Calculated properties

We ran DFT-HSE06 on ordered CaSe<sub>0.5</sub>S<sub>0.5</sub> (space group P4/mmm) and found that its calculated min. direct gap is 3.18 eV and its calculated E<sub>gap</sub> with SO coupling is 3.09 eV. We ran DFT-r2SCAN on Cs3RbCa2F9 (space group P-3m1) and found that its bare plasma frequency ω<sub>pl</sub> is 0.48 eV, its √⟨v_F²⟩ is 0.40 ×10⁵ m/s, its ρ<sub>0λ</sub> product is 95.4 ×10⁻¹⁶ Ω m², its lowest plasma frequency ω<sub>p</sub> is 0.47 eV, its Drude plasma energy (maximum over directions) is 0.51 eV and its product of bulk resistivity and mean free path (ρ<sub>0λ</sub>) along the optimal axis is 87.5 ×10⁻¹⁶ Ω m². We ran r2SCAN+U+rVV10 on Cu<sub>2</sub>MnCl<sub>5</sub> (copper manganese chloride) (space group Cm) and found that its magnitude of C<sub>Q</sub>(Mn) is 18.2 MHz and its highest-frequency Mn NQR line is 5.39 MHz. When N at an interstitial site in Sr<sub>3</sub>Ga<sub>3</sub>SbSi<sub>2</sub>O<sub>14</sub> (space group P321) is calculated with r2SCAN, against HSE06's band edges, the defect donor level below the conduction band edge is 3.31 eV, the acceptor level position above E<sub>v</sub> is 3.26 eV and the depth of the defect's deepest level from the nearer band edge is 2.25 eV. When AgOsCl<sub>2</sub>F<sub>6</sub> (space group Cmmm) is calculated with r2SCAN+rVV10, the ⟨V<sub>Bader</sub>⟩(Ag) is 18.8 Å³, the ⟨V<sub>Bader</sub>⟩(Os) is 10.6 Å³, the ⟨V<sub>Bader</sub>⟩(Cl) is 28.7 Å³ and the ⟨V<sub>Bader</sub>⟩(F) is 15.7 Å³. We ran DFT-r2SCAN on intermetallic ScMgZnSn (space group Pmmm) and found that its stiffness coefficient c<sub>11</sub> is 136 GPa, its stiffness coefficient c<sub>12</sub> is 56.0 GPa, its stiffness coefficient c<sub>13</sub> is 41.7 GPa, its stiffness coefficient c<sub>22</sub> is 132 GPa, its stiffness coefficient c<sub>23</sub> is 23.7 GPa and its stiffness coefficient c<sub>33</sub> is 119 GPa. When LiV<sub>3</sub>O<sub>8</sub> (lithium vanadium oxide) (space group P2<sub>1</sub>/m) is calculated with DFT-HSE06, the calculated E<sub>gap</sub> is 2.97 eV. When Sc2CuAl (space group Amm2) is calculated with DFT-r2SCAN, the spectral width of the indefinite-permittivity range is 0.00 eV and the avg. Im ε<sub>inter</sub> for λ from 800 to 2500 nm is 38.